Calculations on the chromium vanadium selenide CrV<sub>4</sub>Se<sub>8</sub> (No. 216) with HSE yield a calculated gap of one spin of 2.10 eV. Calculations on the francium sodium mercury fluoride FrNa<sub>4</sub>Hg<sub>3</sub>F<sub>12</sub> (No. 204) with HSE yield a calculated gap of one spin of 4.42 eV. With HSE, we obtain for Ca2ZnFeO6 (R-3) a calculated gap of one spin of 3.36 eV. With HSE, we obtain for the strontium iron gallium oxide Sr<sub>3</sub>Fe<sub>2</sub>GaO<sub>9</sub> (No. 164) a calculated gap of one spin of 2.36 eV.